DFT results

Mg2Ta2FeCoIr2 in P-4m2
functional: DFT-r2SCAN
energy above hull (E_hull): 63 meV/atom
cohesive energy of the solid: 5.76 eV/atom
DOS at the Fermi level: 0.40 per eV per atom
unenhanced Sommerfeld coefficient γ: 7.44 mJ/(mol K²)
crystal density: 12.82 g/cm³
formation energy with SOC: -0.387 eV/atom

Ta3Mo2Fe in #123, (101)-oriented surface, 9.0 Å film
functional: PBEsol+DMFT
linear specific heat coefficient γ: 16.740 mJ/(mol K²)

Y4MgIn3 in #139
functional: DFT-r2SCAN
energy above hull (E_hull): 49 meV/atom
cohesive energy of the solid: 3.69 eV/atom
DOS at the Fermi level: 0.53 per eV per atom
unenhanced Sommerfeld coefficient γ: 9.92 mJ/(mol K²)
crystal density: 5.67 g/cm³

Ba2SrTaO6 in #14
functional: DFT-r2SCAN
energy above hull (E_hull): 77 meV/atom
cohesive energy of the solid: 6.08 eV/atom
DOS at the Fermi level: 0.42 per eV per atom
unenhanced Sommerfeld coefficient γ: 9.9 mJ/(mol K²)
crystal density: 6.46 g/cm³
formation energy with SOC: -2.989 eV/atom

Rb2Co(H2P2O7)2·2H2O in #2
functional: r2SCAN+U
phonon entropy S_ph(50 K): 65 J/(mol K)
phonon entropy S_ph(100 K): 170 J/(mol K)
phonon entropy S_ph(200 K): 353 J/(mol K)
phonon entropy S_ph(298 K): 505 J/(mol K)
phonon entropy S_ph(600 K): 862 J/(mol K)
phonon entropy S_ph(1000 K): 1184 J/(mol K)

ScZr2Ni2 in C2/m
functional: DFT-r2SCAN
energy above hull (E_hull): 38 meV/atom
cohesive energy of the solid: 5.30 eV/atom
DOS at the Fermi level: 0.70 per eV per atom
unenhanced Sommerfeld coefficient γ: 8.25 mJ/(mol K²)
crystal density: 6.35 g/cm³

Ba2CuAu6In in #12
functional: DFT-r2SCAN
energy above hull (E_hull): 77 meV/atom
cohesive energy of the solid: 3.59 eV/atom
DOS at the Fermi level: 0.39 per eV per atom
unenhanced Sommerfeld coefficient γ: 9.2 mJ/(mol K²)
crystal density: 10.59 g/cm³
formation energy with SOC: -0.489 eV/atom

Heusler NbRu2Ga in Fm-3m
functional: PBEsol+DMFT
linear specific heat coefficient γ: 0.544 mJ/(mol K²)

BaFe2C2 in #139
functional: PBEsol+DMFT
linear specific heat coefficient γ: 8.855 mJ/(mol K²)

CrPtS2 in #166
functional: PBEsol+DMFT
linear specific heat coefficient γ: 20.164 mJ/(mol K²)

HfV2N in P4/nmm
functional: PBEsol+DMFT
linear specific heat coefficient γ: 12.396 mJ/(mol K²)

SrNi2O4 in #11
functional: r2SCAN+U
C_v(50 K): 16.1 J/(mol K)
C_v(100 K): 49.0 J/(mol K)
C_v(200 K): 104.3 J/(mol K)
C_v(298 K): 133.7 J/(mol K)
C_v(600 K): 162.4 J/(mol K)
C_v(1000 K): 170.1 J/(mol K)

LiCuNpO4 in #74
functional: DFT-r2SCAN
energy above hull (E_hull): 103 meV/atom
cohesive energy of the solid: 5.33 eV/atom
DOS at the Fermi level: 0.07 per eV per atom
unenhanced Sommerfeld coefficient γ: 1.12 mJ/(mol K²)
crystal density: 6.94 g/cm³
formation energy with SOC: -2.321 eV/atom

Sr2PtAgN in #123
functional: DFT-r2SCAN
energy above hull (E_hull): 75 meV/atom
cohesive energy of the solid: 3.97 eV/atom
DOS at the Fermi level: 0.33 per eV per atom
unenhanced Sommerfeld coefficient γ: 3.95 mJ/(mol K²)
crystal density: 7.23 g/cm³
formation energy with SOC: -0.576 eV/atom

Pd3GaSn2 in #63
functional: DFT-r2SCAN
energy above hull (E_hull): 53 meV/atom
cohesive energy of the solid: 4.11 eV/atom
DOS at the Fermi level: 0.34 per eV per atom
unenhanced Sommerfeld coefficient γ: 4.86 mJ/(mol K²)
crystal density: 9.23 g/cm³
formation energy with SOC: -0.496 eV/atom

TiNb in Fd-3m
functional: DFT-r2SCAN
mean linear expansion coefficient α at room temperature: 10.76 10⁻⁶/K
Grüneisen γ(300 K): 1.919
C_P(T = 300 K): 51.46 J/(mol K)
298.15 K entropy: 80.04 J/(mol K)

Zr54Ni21Cu17Si8 metallic glass
functional: DFT-r2SCAN
remark: a learned potential made the glass
phonon contribution to the entropy at room temperature: 4.26 k_B per atom
zero-point energy (ZPE): 29.6 meV/atom

CoNiPt2 in #47
functional: DFT-r2SCAN
energy above hull (E_hull): 4 meV/atom
cohesive energy of the solid: 5.32 eV/atom
DOS at the Fermi level: 0.89 per eV per atom
unenhanced Sommerfeld coefficient γ: 8.36 mJ/(mol K²)
crystal density: 15.91 g/cm³
formation energy with SOC: -0.126 eV/atom

Nd4Mg3Co2 in #10
functional: DFT-r2SCAN
energy above hull (E_hull): 35 meV/atom
DOS at the Fermi level: 0.82 per eV per atom
unenhanced Sommerfeld coefficient γ: 17.28 mJ/(mol K²)
crystal density: 5.45 g/cm³
total magnetization excluding 4f moments: 0.00 μB per formula unit

WC-type RuB
functional: PBEsol+DMFT
linear specific heat coefficient γ: 1.374 mJ/(mol K²)

Co2Cu4Al in #160
functional: PBEsol+DMFT
linear specific heat coefficient γ: 37.688 mJ/(mol K²)

VO in #129
functional: PBEsol+DMFT
linear specific heat coefficient γ: 5.540 mJ/(mol K²)

Hf2MoAu in P4/mmm
functional: DFT-r2SCAN
energy above hull (E_hull): 0.0 meV/atom
cohesive energy of the solid: 5.83 eV/atom
DOS at the Fermi level: 0.72 per eV per atom
unenhanced Sommerfeld coefficient γ: 6.84 mJ/(mol K²)
crystal density: 14.41 g/cm³
formation energy with SOC: -0.404 eV/atom

VCo3 in #139, on the lattice of VPd3
functional: PBEsol+DMFT
linear specific heat coefficient γ: 109.20 mJ/(mol K²)

LuNi2Ge2 in #139
functional: DFT-r2SCAN
energy above hull (E_hull): 0.0 meV/atom
cohesive energy of the solid: 4.93 eV/atom
DOS at the Fermi level: 0.59 per eV per atom
unenhanced Sommerfeld coefficient γ: 6.95 mJ/(mol K²)
crystal density: 9.43 g/cm³

D88 Zr5Si3, temperature: melting, phases: both
functional: ab initio molecular dynamics (r2SCAN, at a learned potential's melting point)
enthalpy of fusion from ab initio molecular dynamics: 336.0 kJ/mol
ΔV_fus/V_solid: 5.3 %
density ρ in the molten state at the predicted melting temperature (ab initio MD): 5.07 g/cm³
liquid-phase diffusion constant ⟨D⟩ averaged over all atoms at the computed melting point, from DFT-MD: 3.7 10⁻⁵ cm²/s
electronic DOS at E_F of the melt from ab initio molecular dynamics at the calculated melting temperature: 0.88 per eV and atom
solid-phase volume V_s at the calculated T_m (AIMD): 21.03 Å³/atom

VGeS4 in I41md
functional: PBEsol+DMFT
linear specific heat coefficient γ: 11.550 mJ/(mol K²)

V2NbCN2 in Imm2
functional: PBEsol+DMFT
linear specific heat coefficient γ: 4.308 mJ/(mol K²)

ScMn6AlGe5 in #187
functional: DFT-r2SCAN
energy above hull (E_hull): 26 meV/atom
cohesive energy of the solid: 3.86 eV/atom
DOS at the Fermi level: 0.44 per eV per atom
unenhanced Sommerfeld coefficient γ: 13.7 mJ/(mol K²)
crystal density: 6.68 g/cm³

MgPbSSe in #160
functional: PET-OMAD-S (machine-learned potential)
lowest q = 0 optical phonon frequency ν_opt (minus sign if imaginary): 72.27 cm⁻¹
mean linear expansion coefficient α at room temperature: 18.50 10⁻⁶/K
in-plane (⊥ c) coefficient of linear thermal expansion at room temperature: 27.78 10⁻⁶/K
linear thermal expansivity along c at room temperature: -0.061 10⁻⁶/K
Grüneisen γ(300 K): 1.869
C_P(T = 300 K): 98.48 J/(mol K)

Ru2Co in P-6m2, (11-20) surface, 4.0 Å film
functional: PBEsol+DMFT
linear specific heat coefficient γ: 47.76 mJ/(mol K²)

Sr2RuGa in R3m
functional: PBEsol+DMFT
linear specific heat coefficient γ: 10.932 mJ/(mol K²)